Simulation summary

SrCaAu2Sb2 (Cm) / r²SCAN+SOC / unit-cell volume 328.2 Å³ / number of atoms in the cell 12 / volume per atom 27.35 Å³
copper aluminum ditelluride (P4_2/m) / DFT-r2SCAN / unit-cell volume 259.5 Å³ / number of formula units Z 2
Al7P2As3Sb2 (R3m) / DFT-HSE06 / unit-cell volume (hexagonal axes) 1004 Å³ / number of formula units Z 3
ordered CdSnSb1.5P0.5 (C2) / DFT-r2SCAN / unit-cell volume (16 atoms) 517.3 Å³ / volume per atom 32.33 Å³
Zn3NiMg2 (R-3m) / DFT-r2SCAN / unit-cell volume (hexagonal axes) 268.7 Å³ / number of formula units Z 3
CuLuO2 (P6_3/mmc) / DFT-PBEsol / unit-cell volume 115.1 Å³ / number of atoms in the cell 8
ZrSr2GeO6 (I4/m) / DFT-r2SCAN / unit-cell volume 248.2 Å³ / number of formula units Z 2
Sn5Ge10Pb (P3m1) / SG4 / unit-cell volume 436.1 Å³ / number of atoms in the cell 16
RuRh4 (C2/m) / DFT-PBEsol / unit-cell volume 134.7 Å³ / number of atoms in the cell 10
Al4NiCuRh6 (I4/mmm) / PET-OMat-S (machine-learned potential) / unit-cell volume 319.9 Å³ / number of atoms in the cell 24
ZnHgMgTe3 (Cm) / DFT-PBEsol / unit-cell volume 382.3 Å³ / number of formula units Z 2
Ru3ThSi2 (P6/mmm) / DFT-r2SCAN / unit-cell volume 98.16 Å³ / number of formula units Z 1 / volume per atom 16.36 Å³
Ir3CoTi4Sb4 (P-43m) / DFT-PBEsol / unit-cell volume 220.4 Å³ / number of formula units Z 1 / volume per atom 18.37 Å³
Mg2Ge3O8 (C2/m) / DFT-HSE06 / unit-cell volume 268.3 Å³ / number of formula units Z 2
InPtBa (Pnma) / r²SCAN+rVV10 / unit-cell volume (Z = 4) 313.3 Å³
Lu2CaSbN (P4/mmm) / PET-MAD-S 1.6 (machine-learned potential) / unit-cell volume (5 atoms) 106.0 Å³ / volume per atom 21.20 Å³
AsTeF (P2) / r²SCAN+rVV10 / unit-cell volume 1636 Å³ / number of atoms in the cell 72 / volume per atom 22.72 Å³
Sr2Pb4TeSe5 (C2) / PET-OMat-S (machine-learned potential) / unit-cell volume 756.6 Å³ / number of formula units Z 2 / volume per atom 31.52 Å³
Ni2CoFe (Pmm2) / EAM (force field) / unit-cell volume 89.24 Å³ / number of atoms in the cell 8 / volume per atom 11.16 Å³
ordered In0.6Al0.4As0.8Sb0.2 (Cm) / DFT-PBEsol / unit-cell volume (20 atoms) 541.3 Å³
LaPd2Ge3 (I4/mmm) / DFT-r2SCAN / unit-cell volume (24 atoms) 474.0 Å³ / volume per atom 19.75 Å³
SnNi4Sb (P4mm) / DFT-r2SCAN / unit-cell volume (6 atoms) 85.24 Å³
KCu2As (P4/nmm) / DFT-r2SCAN / unit-cell volume (8 atoms) 187.4 Å³
InGaSe2Te (Cm) / rVV10 / unit-cell volume (20 atoms) 583.2 Å³ / volume per atom 29.16 Å³